InAl₂RhMg₂ [C2/m] by PBEsol+DMFT → Sommerfeld coefficient γ 4.794 mJ/(mol K²)
Ni₅GeS₂ [I4/mmm] by PBEsol+DMFT → Sommerfeld coefficient γ 15.656 mJ/(mol K²)
TiZrCSe [P6̄m2] by PBEsol+DMFT → Sommerfeld coefficient γ 2.452 mJ/(mol K²)
RuZrSi [Pnma] by PBEsol+DMFT → Sommerfeld coefficient γ 2.940 mJ/(mol K²)
FeSi2 [Fm-3m], +3% shear strain between [110] and [001] by PBEsol+DMFT → Sommerfeld coefficient γ 9.408 mJ/(mol K²)
LaMnRuP2 [I-4m2] by PBEsol+DMFT → Sommerfeld coefficient γ 11.460 mJ/(mol K²)
Sc4Ru3Fe [I4/mmm] by PBEsol+DMFT → Sommerfeld coefficient γ 93.28 mJ/(mol K²)
Mn₂CaNP [Cmcm] by PBEsol+DMFT → Sommerfeld coefficient γ 39.650 mJ/(mol K²)
NiIrMo₂Ge₂ [P4̄m2] by PBEsol+DMFT → Sommerfeld coefficient γ 22.944 mJ/(mol K²)
potassium perruthenate (KRuO₄) [I4₁/a] by PBEsol+DMFT → Sommerfeld coefficient γ 20.940 mJ/(mol K²)
Al₂CrZr₃C₂ [P3m1], lattice parameters set to Ta₃CrAl₂C₂ values by PBEsol+DMFT → Sommerfeld coefficient γ 6.176 mJ/(mol K²)
Pt₆Rh₂CoSc₃ [C2/m], (001)-plane biaxial strain: -3.6%, cell clamped out of plane by PBEsol+DMFT → Sommerfeld coefficient γ 40.08 mJ/(mol K²)